First-principles data

- RuTaO5 (#14): DFT-r2SCAN total spin moment per formula unit 0.00 μB
- IrCoNiAl3 (#99): DFT-PBEsol total spin moment per formula unit 0.49 μB
- Hf5Nb3 (R-3m): DFT-r2SCAN total spin moment per formula unit 0.00 μB
- V2O3F (Cc): r²SCAN+U+rVV10 total spin moment per formula unit 3.0 μB
- PrLuTeO6 (#79): r²SCAN0 (remark: 4f moments left out) total spin moment per formula unit 0.00 μB
- Ra2SiSb4 (#122): DFT-r2SCAN total spin moment per formula unit 0.00 μB
- Sb4TeSe2 (#166): r²SCAN+D4 total spin moment per formula unit 0.00 μB
- PdFe2Cu2Ni2 (P-1): BEEF-vdW (remark: another spin order may be lower) total spin moment per formula unit 6.95 μB
- La3B2N4 (#71): DFT-r2SCAN total spin moment per formula unit 0.00 μB
- CaHf2P3 (#194): DFT-r2SCAN total spin moment per formula unit 0.00 μB
- NiF3 (#148): DFT (LDA) total spin moment per formula unit 1.00 μB
- GeRuO4 (#65): DFT (LDA) total spin moment per formula unit 0.00 μB
- LiCaAs (#62): vdW-DF-cx total spin moment per formula unit 0.00 μB
- Ge2MnSe4 (#166): HSE12s (remark: other calculations of this phase find no net moment) total spin moment per formula unit 3.87 μB
- Ba2SrBeO4 (#165): r²SCAN+rVV10 total spin moment per formula unit 0.00 μB
- FeTa3S6 (#182): r²SCAN+U total spin moment per formula unit 3.53 μB
- Cs2NaVO4 (#11): DFT-PBE total spin moment per formula unit 0.00 μB
- Al3Co4Ag (#156): DFT-PBEsol (remark: another spin order may be lower) total spin moment per formula unit 5.24 μB
- ScNbNi6 (#25): DFT-r2SCAN total spin moment per formula unit 0.00 μB
- Cu8Ga7TcO16 (P1): DFT-r2SCAN (remark: the magnetic order is undecided) total spin moment per formula unit 2.00 μB
- Hf2ZnAl3 (#166): DFT-r2SCAN total spin moment per formula unit 0.00 μB
- KFeF3 (#65): r²SCAN+U total spin moment per formula unit 0.00 μB
- LiFe3C (#221): DFT-PBE total spin moment per formula unit 5.02 μB
- Sn16Sb(BF4)7F28 (Cm): r²SCAN+rVV10 total spin moment per formula unit 0.00 μB